Hf15OsGe16 [Cm] by DFT-r2SCAN => cell volume V (64 atoms) 1156 Å³
Y4GaSe3 [Pm-3m] by DFT-r2SCAN => cell volume V (Z = 1) 194.9 Å³
AgCu [R-3m] by vdW-DF-cx => cell volume V (hexagonal axes) 86.88 Å³, number of formula units Z 3
RhHg2 [P4/mmm] by DFT-PBE => cell volume V 65.88 Å³, number of formula units Z 1, volume per atom 21.96 Å³
CaZnGaAs2 [R-3m] by DFT-r2SCAN => cell volume V (hexagonal axes, 30 atoms) 657.9 Å³
ordered Cd0.2Hg0.4Zn0.4S [R3m] by PET-OMat-S (machine-learned potential) => cell volume V (hexagonal axes) 719.8 Å³, number of atoms in the cell 30
tau-Co20Al3B6 by DFT-r2SCAN => cell volume V 1124 Å³, number of formula units Z 4
Mg2SeTe [P4/mmm] by DFT (LDA) => cell volume V 89.46 Å³, number of formula units Z 1
Pd3Al [P63/mmc] by MACE-MPA-0 (machine-learned potential) => cell volume V (8 atoms) 119.7 Å³
InZr2N2 [P4/nmm] by DFT-r2SCAN => cell volume V 307.2 Å³, number of formula units Z 4
cubic BaFeO3 [Pm-3m] by DFT-HSE06 => cell volume V (Z = 1) 61.13 Å³
AgBeAuGeTe4 [I-4] by HSE06+D3 => cell volume V (16 atoms) 429.4 Å³
CaB2O4 [I4/m] by DFT-r2SCAN => cell volume V (Z = 2) 137.0 Å³, volume per atom 9.783 Å³
InSiGe2C3N [Pm] by DFT-PBEsol => cell volume V (8 atoms) 97.83 Å³, volume per atom 12.23 Å³
Cs2TlBiCl6 [Fm-3m] by SevenNet-l3i5 (machine-learned potential) => cell volume V (40 atoms) 1552 Å³
cuprite (Cu2O) by optB88-vdW => cell volume V 79.54 Å³, number of atoms in the cell 6